AgBiHgBr6 (R3) by r2SCAN+rVV10 => theoretical density 6.07 g/cc, E_compound − E_competing phases 6 meV per atom, cohesive energy (E_coh) 2.34 eV per atom
Mn3CoB4 (Pm) by PET-OMat-S (machine-learned potential) (remark: without LO-TO splitting) => maximum zone-center phonon frequency (no LO-TO splitting) 744 cm-1
Ca2HgN (P-3m1) by r2SCAN+rVV10 => minimum plasma frequency over polarization directions 2.38 eV, integrated solar absorptance A_sol of an optically flat surface 51 %, −ε1/ε2 at 1550 nm 3.52, optical reflectivity at a wavelength of 1550 nm 64 %, visible light transmission (VLT) at 10 nm film thickness 57 %, reflectance difference between polarizations at 1550 nm 85 points
MnTiO(PO4) (C2/c) by r²SCAN => theoretical density 3.81 g/cc, E_compound − E_competing phases 45 meV per atom, cohesive energy (E_coh) 5.79 eV per atom
LaCdSn (P63/mmc) by GGA-PBE => total magnetic moment per atom 0.00 μ_B/atom
GaAl7N8 (Cm) by PBEsol+D3 => calculated band-gap energy 3.80 eV
zincblende cadmium selenide by PET-OMat-S (machine-learned potential) => formation enthalpy -0.63 eV per atom; vs measured: CdSe (α, P63mc): formation enthalpy = -143.8 kJ/mol, or -0.7452 eV/atom (298.15 K, second law evaluation, transpiration vapour pressure)
wurtzite magnesium selenide by PET-OMAD-S (machine-learned potential) => volume per atom 26.1 Å³/atom
PbGeF6 (R-3m) by r²SCAN => formation enthalpy -2.68 eV per atom
B3N2Sb (I-4m2) by GGA-PBEsol => theoretical density 5.176 g/cc, average nearest-neighbour interatomic distance 1.750 Å, cell length a 2.642 Å, lattice parameter c 16.75 Å, average distance from the Sb site to its 4 nearest neighbors 2.642 Å
Ti2AuB3 (P-3m1) by r²SCAN => volume per atom 10.8 Å³/atom
CsGaS2-mC16 by DD-r2SCANH with spin-orbit coupling => difference between the lowest direct and fundamental band gaps (E_dir − Eg) in DD-r2SCANH 0.02 eV